Computed values

Task: estimate the GGA-PBEsol result for antifluorite Mg2Sn (Fm-3m).
Answer: unit cell volume (Z = 4) 307.0 Å³

Q: What does r²SCAN give for MoSi2-type Au2Al?
A: The cell volume V is 98.28 Å³ and the number of atoms in the cell is 6.

Q: What does SCAN give for Cu4Al4TeS7 (#6)?
A: The unit cell volume is 307.0 Å³ and the number of formula units Z is 1.

Q: What does SCAN+rVV10 give for Nb3VO10 (#6)?
A: The unit-cell volume is 167.9 Å³ and the number of atoms in the cell is 14.

Task: estimate the PET-OMat-S (machine-learned potential) result for Co3Ni (#12).
Answer: unit cell volume 86.59 Å³ and number of formula units Z 2

Q: What does r²SCAN give for CaIn (#221)?
A: The volume of the unit cell (Z = 1) is 56.58 Å³.

Q: What does r²SCAN give for ScWC2 (#166)?
A: The unit cell volume (hexagonal axes, Z = 3) is 133.2 Å³ and the volume per atom is 11.10 Å³.

Task: estimate the MACE-MPA-0 (machine-learned potential) result for BaPdO3 (P63mc).
Answer: cell volume 159.1 Å³ and number of atoms in the cell 10

Q: What does r²SCAN give for BaPbNb2O6 (#123)?
A: The cell volume V is 135.7 Å³ and the number of formula units Z is 1.

Q: What does r²SCAN+U give for CoGeO2(OH)2 (Fdd2)?
A: The unit cell volume is 504.3 Å³, the number of atoms in the cell is 64 and the volume per atom is 7.880 Å³.

Task: estimate the GGA-PBEsol result for Ni6Ge2Si (#189).
Answer: cell volume (9 atoms) 101.6 Å³

Q: What does MACE-MPA-0 (machine-learned potential) give for Rb2In2PbSn (#99)?
A: The unit-cell volume (Z = 1) is 229.0 Å³.

Task: estimate the SG4 result for TaSiP (#129).
Answer: volume of the unit cell (Z = 2) 88.53 Å³

Q: What does GGA-PBEsol give for Pb2YFe3O8 (#123) (remark: doubtful)?
A: The unit-cell volume is 163.8 Å³, the number of atoms in the cell is 14 and the volume per atom is 11.70 Å³.

Task: estimate the SevenNet-0 (machine-learned potential) result for TaWMoSi6 (#8).
Answer: cell volume 252.8 Å³ and number of formula units Z 2

Q: What does PET-OMat-S (machine-learned potential) give for Ti3C (#63)?
A: The unit cell volume (16 atoms) is 213.7 Å³.

Task: estimate the PET-OMat-S (machine-learned potential) result for Mg4Ta4FeRu3Ni4 (#215).
Answer: cell volume V 233.3 Å³ and number of atoms in the cell 16

Q: What does PET-MAD-S 1.6 (machine-learned potential) give for Pt2BiSn (#187)?
A: The volume of the unit cell (4 atoms) is 86.55 Å³ and the volume per atom is 21.64 Å³.

Q: What does r²SCAN give for MnCoIn (I4mm)?
A: The cell volume V is 91.04 Å³, the number of formula units Z is 2 and the volume per atom is 15.17 Å³.

Task: estimate the WC result for rutile PbO2.
Answer: unit cell volume (6 atoms) 88.60 Å³

Task: estimate the r²SCAN result for tetragonal SrNbO3.
Answer: unit cell volume (Z = 4) 261.9 Å³ and volume per atom 13.10 Å³

Q: What does r²SCAN give for Ga2Al3BN2As4 (#8)?
A: The cell volume V (24 atoms) is 417.4 Å³ and the volume per atom is 17.39 Å³.

Task: estimate the optPBE-vdW result for Ti6PdCu (Pm-3).
Answer: conventional cell volume 127.8 Å³, number of atoms in the cell 8 and volume per atom 15.98 Å³

Task: estimate the LDA result for TiSTe (#12).
Answer: unit cell volume (12 atoms) 270.7 Å³

Task: estimate the r²SCAN result for Pb2IrO3 (Immm).
Answer: cell volume V (12 atoms) 190.2 Å³

Q: What does GFN1-xTB (tight binding) give for 2H-WS2 (#194) (remark: doubtful: it relaxed to a cell whose proportions differ from the given one's by over 8%)?
A: The conventional cell volume (Z = 2) is 102.5 Å³.

Q: What does r²SCAN give for Zr4CuAs (#124)?
A: The unit-cell volume (Z = 2) is 234.5 Å³.

Q: What does HSE give for RbNaZnO2 (#15)?
A: The unit cell volume (Z = 4) is 316.8 Å³.

Task: estimate the r²SCAN result for Pd3Tl (I4/mmm).
Answer: volume of the unit cell (32 atoms) 529.6 Å³

Q: What does r²SCAN give for Zr8GeSi7 (P21/m)?
A: The unit cell volume (32 atoms) is 569.6 Å³ and the volume per atom is 17.80 Å³.

Task: estimate the r²SCAN+rVV10 result for Y6PtTe3S2 (#12).
Answer: cell volume V 619.7 Å³ and number of formula units Z 2

Task: estimate the r²SCAN result for Rb5Nb4VO15 (#1).
Answer: unit-cell volume (25 atoms) 399.0 Å³